Within r²SCAN, monoclinic SrNiZn in C2/m is found to have an electrons per atom (filled shells, Ni 3d) of 9.1, a band centre from the Fermi level (filled shells, Ni 3d) of -1.58 eV, an electrons per atom (filled shells, Zn 3d) of 10 and a band centre from the Fermi level (filled shells, Zn 3d) of -7.32 eV. Within r²SCAN, tetragonal V2CrCoIr2Al2 in P-4m2 is found to have a resistivity times mean free path along worst axis of 33.7 ×10⁻¹⁶ Ω m² and a spin polarisation of current of 100 %. Within r²SCAN, tetragonal FrTcF8 in P4/nmm is found to have an energy above hull of 0.0 meV/atom, a density of 4.79 g/cm³ and a formation energy with spin-orbit coupling of -2.221 eV/atom. Within r2SCAN+rVV10 with HSE06 band edges, a ZrO2(100) [Pca2_1]/Si2N2O(110) [Cmc2_1] stack, coincidence cell 2 is found to have a valence offset (film less substrate) of -1.25 eV and a conduction offset (film less substrate) of -2.40 eV. TaNbSi in Fmmm was studied in PBEsol, where its elastic Debye temperature equals 430.4 K. orthorhombic YSc2Cu4Ge4 in Immm was studied in r²SCAN, where its mean interband ε2 from 800 to 2500 nm equals 20. monoclinic CuNiV4O12 in C2 was studied in r2SCAN+U, where its other spins edge below the valence band top equals 0.11 eV and its other spins edge above the conduction band bottom equals 0.87 eV. Rb2TeSeS4 in P1 (-1.2% uniaxial strain along [001]) was studied in HSE06, where its longest distance from Te to its first shell of neighbours equals 2.872 Å and its mean transverse strain equals 0.522 %. Within r²SCAN, monoclinic bismuth orthotantalate in Cm is found to have an elastic constant (C46) of -4.7 GPa. monoclinic LaPd8P2 in C2/m was studied in r²SCAN, where its electrons per atom (filled shells, La 5d) equals 2.0, its band centre from the Fermi level (filled shells, La 5d) equals -3.03 eV, its electrons per atom (filled shells, La 4f) equals 0.2, its band centre from the Fermi level (filled shells, La 4f) equals -2.11 eV, its electrons per atom (filled shells, Pd 4d) equals 9.2 and its band centre from the Fermi level (filled shells, Pd 4d) equals -3.12 eV. monoclinic Sr2Cu(PO4)2 in C2/m was studied in r²SCAN, where its nearest neighbours (P–O) equals 1.51 Å, its nearest neighbours (Cu–O) equals 1.93 Å and its nearest neighbours (Sr–O) equals 2.47 Å. Within r2SCAN+rVV10, R-3 ZnSnF6(11-20) on Amm2 BaTiO3(100), fit 2 is found to have a work of separation of 0.800 J/m², a shortest distance across of 1.83 Å and an interface dipole of 1.17 eV. orthorhombic WPt2Si3 in Pmc2_1 was studied in r²SCAN, where its energy of formation equals -0.55 eV/atom. orthorhombic SbAsTe3 in Pnma was studied in r2SCAN+rVV10, where its hole mass (along b) equals 0.44 m_e, its hole mass (along a) equals 0.50 m_e and its hole mass (along c) equals 0.53 m_e. Within RPA@r2SCAN, tetragonal NiSiGe in P4/nmm (1/1 SL) is found to have an energy of formation of -0.14 eV/atom. tetragonal Co2AuSn in P4/mmm was studied in LDA, where its computed band gap equals 0.00 eV. Within DD-r2SCANH, rhombohedral Ag7Zr6F31 in R-3 (+1% [11-20] uniaxial strain) is found to have a computed band gap of 6.76 eV. Within r²SCAN, tetragonal La2Ru3RhSi4 in P-4m2 (remark: metallic, and in good metals electrons carry most of the heat) is found to have an electronic thermal conductivity by Wiedemann Franz at 300 K of 32 W/(m K), a bulk over shear modulus of 1.53, a longitudinal sound speed of 5.66 km/s, a transverse sound speed of 3.35 km/s, a mean sound speed of 3.71 km/s, a Debye temperature of 423 K and a minimum lattice thermal conductivity of 1.0 W/(m K). Within r²SCAN, tetragonal YMo2Fe2 in I4/mmm is found to have a field gradient Vzz (Fe) of -2.71 ×10²¹ V/m² and a field gradient's asymmetry (Fe) of 0.00. Within r2SCAN + SOC, electrons in Cs2SiS3 in C2/m is found to have a Seebeck coefficient at 300 K (doping 1e+18 per cm³) of -571 μV/K, a Seebeck coefficient at 300 K (doping 1e+19 per cm³) of -373 μV/K, a Seebeck coefficient at 300 K (doping 1e+20 per cm³) of -182 μV/K and a Seebeck coefficient at 300 K (doping 1e+21 per cm³) of -39 μV/K. orthorhombic Au12In3Sn in Pmm2 was studied in r²SCAN, where its states at the Fermi level per eV per atom of its element (Au 5d) equals 0.084, its states at the Fermi level per eV per atom of its element (In 5s) equals 0.14, its states at the Fermi level per eV per atom of its element (In 5p) equals 0.35, its states at the Fermi level per eV per atom of its element (Sn 5s) equals 0.13 and its states at the Fermi level per eV per atom of its element (Sn 5p) equals 0.39. Within r2SCAN+rVV10, monoclinic MnTe2S6 in C2/m (evaluated at temperature T = 300 K) is found to have a lattice thermal conductivity of 3.4 W/(m K), an isotopically pure lattice thermal conductivity of 3.4 W/(m K), a lattice thermal conductivity in 100 nm grains of 2.6 W/(m K), a lattice thermal diffusivity of 2.0 mm²/s, an isochoric heat capacity of 1.66 MJ/(m³ K) and a heat capacity weighted anharmonic linewidth percent of frequency of 3.3. a film of Zr2N2S(10-10) [P6_3/mmc] on CdSe(10-10) [P6_3mc] was studied in r2SCAN+rVV10, where its work of separation equals 0.46 J/m², its shortest distance across equals 2.80 Å and its interface dipole equals 0.18 eV. the tetragonal HfZr2Cu (110) surface in P4/mmm (t_film = 8.9 Å) was studied in mBEEF, where its computed band gap equals 0.00 eV.